DFT results

| Crystal | Space group | Functional | Remark | Result |
|---|---|---|---|---|
| hexagonal Ca2NiP3Zn2 | P63/mmc | r²SCAN | the magnetic order is undecided | total spin moment 0.3 μB/formula unit |
| wurtz-stannite Cu2MnSe4Si | - | HSE06 | other calculations of this phase find no net moment | total spin moment per formula unit 5.00 μB |
| LaCu3Al2 | Cmmm | r²SCAN | - | total magnetic moment 0.00 μB per formula unit |
| rhombohedral As6Ge5O25 | R-3c | r²SCAN+rVV10 | - | total magnetic moment 0.00 μB per formula unit |
| orthorhombic GeNaNi3Si | Imm2 | PBE | - | total magnetization 0.00 μB per formula unit |
| tetragonal CoGaRuTa | P-42m | HSE06 | another spin order may be lower | magnetic moment 1.02 μB per formula unit |
| monoclinic Ca3O8V2 | C2/m | r²SCAN | - | magnetic moment 0.00 μB/formula unit |
| monoclinic C3Hf2Ta2 | C2/m | r²SCAN | - | net magnetic moment 0.00 μB per formula unit |
| rhombohedral Li2NbO6Os | R-3 | rSCAN | other calculations of this phase find no net moment | net magnetic moment 2.98 μB/formula unit |
| Rb2Ba2V3F12 | R-3m | r²SCAN+U | the magnetic order is undecided | magnetic moment per formula unit 3.00 μB |
| tetragonal Ag4Ti3 | I4/mmm | AM05 | other calculations of this phase find no net moment | magnetic moment 0.61 μB/formula unit |
| hexagonal AgLa3S7Si | P63 | r²SCAN | - | magnetic moment 0.00 μB per formula unit |
| tetragonal MoO8Sb2Ta | I-4 | PBE | doubtful; another spin order may be lower | total magnetic moment 1.00 μB/formula unit |
| tetragonal CNTh2 | I41/amd | PBE | - | total magnetic moment 0.00 μB/formula unit |
| cubic AlCo4W | F-43m | PBEsol | another spin order may be lower | total spin moment per formula unit 1.33 μB |
| hexagonal As4Ba2La3 | P63/mcm | r²SCAN | - | total spin moment per formula unit 0.00 μB |
| tetragonal MnNi3Zn4 | P4/mmm | r²SCAN | another spin order may be lower | total magnetization 3.24 μB per formula unit |
| hexagonal Ag3Ti | P63/mmc | PBEsol | other calculations of this phase find no net moment | net magnetic moment 0.88 μB per formula unit |
| orthorhombic AsBeCsO4 | Pna21 | r²SCAN | - | total magnetic moment per formula unit 0.00 μB |
| tetragonal CuNi2 | I4/mmm | WC | other calculations of this phase find no net moment | net magnetic moment 0.92 μB/formula unit |
| monoclinic Fe3In4 | C2/m | HSE06 | another spin order may be lower | magnetic moment 7.63 μB/formula unit |
| orthorhombic AuCo2Fe2Ti | Imm2 | r²SCAN | doubtful; another spin order may be lower | net moment per formula unit 7.25 μB |
| hexagonal C3Mg5Nb2O6Ti2 | P63/mmc | r²SCAN | - | total magnetic moment per formula unit 0.00 μ_B |
| monoclinic Al2Ni3O8 | C2/m | r²SCAN+U | - | total spin moment 2.00 μB/formula unit |
| trigonal Co8MoNiTa2 | P3m1 | r²SCAN | another spin order may be lower | total spin moment per formula unit 13.92 μB |
| hexagonal Si6Ta3V7 | P-62m | r²SCAN | - | magnetic moment per formula unit 3.17 μB |
| cubic AgF6MnRb2 | Fm-3m | RPBE | another spin order may be lower | total magnetic moment per formula unit 4.0 μ_B |
| Rb3LiMn2Br8 | P-3m1 | r²SCAN+U+rVV10 | - | magnetic moment 0.00 μB per formula unit |
| cubic Cu8P6Pd12V3 | Fm-3m | PBE | another spin order may be lower | magnetic moment 2.17 μB/formula unit |
| rhombohedral CuKSe | R-3c | r²SCAN+rVV10 | - | total magnetic moment per formula unit 0.00 μB |
| monoclinic LiMn3O6 | C2/m | TASK | other calculations of this phase find no net moment | total spin moment per formula unit 10.0 μB |
| triclinic Br2H2S2 | P-1 | r²SCAN+D4 | - | magnetic moment 0.00 μB/formula unit |